Calculations on ordered Zr0.5Ti0.5Se2 (#10) ((100)-plane biaxial strain: -3%) with HSE06+D3(BJ) yield a theoretical band gap of 0.00 eV.
With hybrid DFT (HSE06), we obtain for the PtIr5(101) surface (#123) (10.6 Å thin film) a theoretical band gap of 0.00 eV.
With rVV10, we obtain for W2TaS2Se4 (#156) (pressurized to 1 GPa) a theoretical band gap of 0.00 eV.
With hybrid DFT (HSE06), we obtain for Ga2GeSe6 (C2/c) a theoretical band gap of 2.35 eV.
Calculations on WON (#14) with hybrid DFT (HSE06) yield a theoretical band gap of 0.84 eV.
Calculations on Y2NBr3 (C2/m) with DD-RSH-CAM+SOC yield a theoretical band gap of 3.95 eV.
With hybrid DFT (HSE06), we obtain for AuZnAgSiTe4 (#82) a theoretical band gap of 0.98 eV.
With hybrid DFT (HSE06), we obtain for URbCs2F8 (#119) a theoretical band gap of 3.39 eV.
Calculations on Y4Ge5Si2 (#10) with hybrid DFT (HSE06) yield a theoretical band gap of 0.00 eV.
Calculations on NbBiSr2O6 (#148) (fixed Ba2BiNbO6 cell) with HLE17 yield a theoretical band gap of 2.58 eV.
With hybrid DFT (HSE06), we obtain for SnGd4PTe2 (#74) (C2/m ordering, 46% unlike pairs) a theoretical band gap of 0.00 eV.
Calculations on AuTi2B2 (#65) with hybrid DFT (HSE06) yield a theoretical band gap of 0.00 eV.